| Compound | Symmetry | Case | Theory | Remark | Result |
|---|---|---|---|---|---|
| M'-yttrium tantalate | P2/c | temperature: 600 K | DFT-r2SCAN | - | lattice thermal conductivity 3.5 W/(m K); isotopically pure lattice thermal conductivity 3.5 W/(m K); lattice thermal conductivity in 100 nm grains 2.9 W/(m K); lattice thermal diffusivity 1.1 mm²/s; isochoric heat capacity 3.11 MJ/(m³ K); heat capacity weighted anharmonic linewidth percent of frequency 4.1 |
| C14H16N2O3S | Pc | - | r²SCAN+rVV10 | - | energy above hull 202 meV/atom; cohesive energy 4.82 eV/atom; density 1.44 g/cm³ |
| CaAgAuSn | F-43m | - | DFT-r2SCAN | - | wavelength (dip in reflectance) 460 nm; reflectance (dip in reflectance) 56 % |
| Hf2(CN2)N2 | P-3m1 | - | DFT-r2SCAN | - | bulk over shear modulus 5.58; longitudinal sound speed 5.20 km/s; transverse sound speed 1.98 km/s; mean sound speed 2.24 km/s; Debye temperature 289 K; minimum lattice thermal conductivity 0.96 W/(m K) |
| BaRhSbO6 | P312 | Sb-121 Mossbauer data | DFT-r2SCAN | - | isomer shift against InSb (Sb) 6.96 mm/s; quadrupole coupling (Sb) -1.85 mm/s; field gradient Vzz (Sb) 4.22 ×10²¹ V/m²; field gradient's asymmetry (Sb) 0.00 |
| Sb4O4(SO4)(OH)2 | Pca2_1 | H vacancy (VH), position 4a, x/a = 0.14, y/b = -0.02, z/c = 0.11 | r²SCAN with HSE06 band edges | further charges may be stable | zero phonon line (electron capture at charge +1) 3.07 eV; relaxation energy (electron capture at charge +1) 2.06 eV; mean phonon energy (electron capture at charge +1) 48 meV; classical barrier to nonradiative capture (electron capture at charge +1) 0.13 eV; emission peak if radiative (electron capture at charge +1) 1.01 eV; emission width at 300 K (electron capture at charge +1) 0.87 eV |
| MgCdTe2 | Pmc2_1 | - | r²SCAN+rVV10 and r²SCAN | - | largest longitudinal e 0.17 C/m²; largest longitudinal d 4.8 pC/N; largest shear d 9.3 pC/N; size of hydrostatic d 0.6 pC/N; largest longitudinal g 60.0 mV m/N; largest thickness coupling k2 0.6 % |
| glycine sodium nitrate | Cc | conduction electrons | r²SCAN + spin-orbit coupling | The electrons are so heavy that they may hop rather than move in bands, which the calculation assumes | Seebeck coefficient at 300 K (doping 1e+18 per cm³) -697 μV/K; Seebeck coefficient at 300 K (doping 1e+19 per cm³) -498 μV/K; Seebeck coefficient at 300 K (doping 1e+20 per cm³) -301 μV/K; Seebeck coefficient at 300 K (doping 1e+21 per cm³) -112 μV/K |
| Sc4MgRu3 | P4/mmm | - | DFT-r2SCAN | - | mean Bader basin volume (Sc) 11.2 Å³; mean Bader basin volume (Mg) 7.8 Å³; mean Bader basin volume (Ru) 29.2 Å³ |
| Ge2Sb2Te5(0001)/tetragonal BaTiO3(110) | - | - | r²SCAN+rVV10 | - | work of separation 0.32 J/m²; shortest distance across 2.81 Å; interface dipole 0.05 eV |
| Sc3RuAl3Ge2 | P-62m | - | DFT-r2SCAN | - | elastic constant (C11) 202 GPa; elastic constant (C12) 47.7 GPa; elastic constant (C13) 75.3 GPa; elastic constant (C33) 208 GPa; elastic constant (C44) 98.2 GPa |
| Rh2Cu5 | C2/c | - | DFT-r2SCAN | - | colour CIELAB (L*) 84; colour CIELAB (a*) 0.00; colour CIELAB (b*) 3; colour CIELAB (C*) 3 |
| Ti4Zr2CoRh5 | I4/mmm | - | HSE12 | doubtful: it includes the strain energy of another functional's geometry | energy of mixing from Ti2ZrCo3 and Ti2ZrRh3 in the P4/mmm structure -113.9 meV/atom |
| cerium oxytelluride | I4/mmm | - | DFT-r2SCAN | - | net moment 0.40 μB/atom |
| InAlSbAs | P3m1 | - | DFT-r2SCAN | - | volume 28.9 Å³/atom |
| B-N-H-Si glass (27 at.% N, 23 at.% H and 11 at.% Si, balance B, density 2.801 g/cm³) | - | - | r²SCAN with HSE06's shift | a learned potential made the glass; this method failed a lab check: refractive index | refractive index at 633 nm 2.749 |